Computed values

Q: What does PBEsol give for Mn2Ga2Ge (P-3m1)?
A: The unit cell volume is 71.94 Å³ and the number of formula units Z is 1.